First-principles data

Formula & Space group & Case & observed & Functional & Remark & Result \\
\hline
zinc-blende GaP & F-43m & - & zone-centre TO phonon 367 cm⁻¹ (given as lowest phonon mode) & BEEF-vdW & - & zone-center transverse-optic mode frequency ωTO 342 cm-1 \\
Ga2SbS4 & P4/nnc & holes & - & HSE06 with spin–orbit coupling & - & thermoelectric power at 600 K and a carrier density of 1e+18 cm⁻³ 722 μV K⁻¹; thermoelectric power at 600 K and a carrier density of 1e+19 cm⁻³ 524 μV K⁻¹; thermoelectric power at 600 K and a carrier density of 1e+20 cm⁻³ 326 μV K⁻¹; thermoelectric power at 600 K and a carrier density of 1e+21 cm⁻³ 136 μV K⁻¹ \\
anatase titanium dioxide & I4₁/amd & Y-for-Ti substitution & - & DFT-HSE06 & - & total magnetisation (charge state 0) 1 μ_B; total magnetisation (charge state -1) 0 μ_B \\
orthorhombic NiTl₂Cl₃F & Immm & - & - & r²SCAN+U shifted to the HSE06 gap & - & E_onset (direct absorption, α = 1/μm) 3.70 eV; calculated absorption onset relative to the band gap 0.31 eV; E_onset (direct absorption, α = 10/μm) 4.64 eV; α_direct at λ = 589 nm 0.00 per μm; ideal solar cell efficiency for a 0.5 μm thick absorber with direct absorption only 0.8 % \\
uvarovite (Cr₂Ca₃Si₃O₁₂) & - & - & - & RPBE & - & calculated band gap Eg 2.24 eV \\
rhombohedral GaScZnO₄ & R3m & - & - & DFT-r2SCAN & - & dominant Raman mode frequency 407 cm-1; Raman peak area percent (strongest line) 62; scattering efficiency of the strongest Raman-active phonon 66 ×10⁻⁹ per cm per sr; differential Raman cross section per unit volume summed over all lines 110 ×10⁻⁹ per cm per sr; directionally averaged high-frequency permittivity 4.04 \\
monoclinic CuMgKS₂ & P2/c & at a pressure of 3 GPa & - & DFT-r2SCAN & without LO-TO splitting & maximum zone-center phonon frequency (no LO-TO splitting) 428 cm-1 \\
double perovskite TiZnGd₂O₆ & - & at T = 600 K & - & DFT-r2SCAN & - & Λ_median of heat-carrying phonons 16 nm; v_median of heat-carrying phonons 2.7 km s⁻¹; median phonon lifetime (heat-carrying modes) 4.7 ps \\
orthorhombic BaFe₂P₂O₇F₂ & Pmmn & - & - & r²SCAN+U & - & bulk modulus B 85 GPa \\
monoclinic barium tellurite & P2₁/m & H in an interstitial position & - & DD-RSH-CAM & - & E(+/−) - E_VBM 4.20 eV; E_CBM - E(+/−) 0.88 eV \\
ScMgNi5 & P1 & - & - & DFT-r2SCAN & - & formation energy with respect to competing phases 21 meV per atom \\
monoclinic CaHI₂ & C2/m & - & - & r²SCAN+rVV10 & - & formation energy from the elements -1.37 eV per atom \\
orthorhombic AuAg₃Ca₄ & Pmm2 & - & - & DFT-r2SCAN & - & shortest Ag–Ag distance 2.84 Å; shortest Ag–Au bond length 2.88 Å; shortest Ca–Au bond length 3.10 Å; shortest Ca–Ag bond length 3.15 Å \\
triclinic Np₂Cs₅F₁₂ & P1̄ & - & - & r²SCAN+U & - & magnetic moment at the Np site 3.04 μ_B \\
Zr3Cu3Al2 & P-62m & - & - & DFT-r2SCAN & - & ⟨V_Bader⟩(Zr) 16.5 Å^3; ⟨V_Bader⟩(Cu) 20.3 Å^3; ⟨V_Bader⟩(Al) 13.3 Å^3 \\
Be2Ge2P3Sb & C2 & - & - & PET-OMat-S (machine-learned potential) & - & wavenumber of the lowest-lying optical phonon at the Brillouin zone centre (negative if imaginary) 110.5 cm-1 \\
monoclinic PaAcCa₂Sb₄ & P2/m & - & - & r²SCAN+rVV10 & - & shortest Pa–Sb bond length 3.06 Å; shortest Ca–Sb bond length 3.14 Å; shortest Ac–Sb bond length 3.29 Å \\
orthorhombic hafnium oxide & Pca2₁ & N in an interstitial position & - & r²SCAN with HSE06 band edges & further charges may be stable & E_ZPL (electron capture, initial charge 0) 3.31 eV; mean phonon energy ħω for electron capture at q = 0 85 meV; HR factor S, lower limit (e⁻ capture, charge state 0) 13.6; classical CC-diagram barrier to nonradiative electron trapping by a defect of charge 0 1.00 eV; PL peak position for radiative electron capture by the 0 charge state 2.15 eV \\
high-temperature WLa₂O₆ & - & La self-interstitial, in the growth regime where the defect forms most readily & - & r²SCAN with HSE06 band edges & further charges may be stable & formation energy E_f of the defect with charge +3 for a Fermi level at the top of the valence band -8.59 eV; formation energy E_f of the defect with charge +2 for a Fermi level at the top of the valence band -5.34 eV; formation energy E_f of the defect with charge +1 for a Fermi level at the top of the valence band -1.10 eV \\
cubic PbCoFeMo & F4̄3m & fixed CrFeCoPb cell & - & DFT-HSE06 & doubtful & wavenumber of the lowest-lying optical phonon at the Brillouin zone centre (negative if imaginary) -239.4 cm-1 \\
tetragonal SnRu₅Y₂B₂ & P4/mbm & - & - & DFT-r2SCAN & - & imaginary dielectric function ε2 (interband only) at 3 eV 16; imaginary dielectric function ε2 (interband only) at 5 eV 10 \\
orthorhombic Zn₂Ni₃Fe₃C₂ & Fmmm & - & - & TM & - & net magnetization 0.44 μB/atom \\
tetragonal Mo₂W₄VNb & P4̄m2 & - & - & DFT-r2SCAN & - & C11 430 GPa; C12 225 GPa; C13 170 GPa; C33 482 GPa; C44 102 GPa; C66 156 GPa \\
ZnInNO & Pmc21 & (010) surface, 5.8 Å film & - & DFT-r2SCAN & doubtful: the cells may differ in a second way, such as a distortion that only some of them made, so their differences needn't come from the stated change & E_vac − E_CBM 4.38 eV \\